Computed values

1. LaPtMnGe2 in P4/nmm, No. 129: DFT-PBE volume of the unit cell (10 atoms) 194.5 Å³
2. FeCo6 in R-3, No. 148: DFT-r2SCAN volume of the unit cell (hexagonal axes) 229.7 Å³, number of formula units Z 3, volume per atom 10.94 Å³
3. AgGaSe2 in Fdd2: DFT-r2SCAN volume of the unit cell (Z = 8) 795.4 Å³
4. ScTi4ZnB4N in Pmmm, No. 47: DFT-r2SCAN volume of the unit cell 121.2 Å³, number of formula units Z 1, volume per atom 11.02 Å³
5. TaW7 in P4/mmm: DFT-r2SCAN volume of the unit cell 129.0 Å³, number of atoms in the cell 8, volume per atom 16.12 Å³
6. Bi2O3 in C2/c: DFT-PBE volume of the unit cell (Z = 8) 697.6 Å³, volume per atom 17.44 Å³
7. Ti3TaNb4Ru8 in P4mm: PET-OMat-S (machine-learned potential) volume of the unit cell 248.5 Å³, number of atoms in the cell 16, volume per atom 15.53 Å³
8. InAlP2 in Ima2: DFT-PBE volume of the unit cell 751.3 Å³, number of atoms in the cell 32
9. B2 PdIn: LAK volume of the unit cell 37.54 Å³, number of formula units Z 1
10. B3Al3P2Sb4 in P3m1, No. 156: MACE-MPA-0 (machine-learned potential) (remark: doubtful: it relaxed to a cell whose proportions differ from the given one's by over 8%) volume of the unit cell 229.6 Å³, number of formula units Z 1
11. tungsten mononitride (WN) in P63mc, No. 186: MACE-MPA-0 (machine-learned potential) volume of the unit cell 48.10 Å³, number of atoms in the cell 4
12. Si3C in P-4m2, No. 115: PET-OMat-S (machine-learned potential) volume of the unit cell (4 atoms) 59.57 Å³
13. Pd4HgO8 in R-3m: DFT-PBEsol volume of the unit cell (hexagonal axes) 567.0 Å³, number of formula units Z 3
14. KNaAs3 in Fddd, No. 70: DFT-r2SCAN volume of the unit cell 2230 Å³, number of atoms in the cell 80
15. AgCuCdSiTe4 in I-4, No. 82: r2SCAN+rVV10 volume of the unit cell (Z = 2) 466.7 Å³
16. Fe6AlSnC2 in I4/mmm, No. 139: DFT-PBEsol volume of the unit cell (20 atoms) 208.8 Å³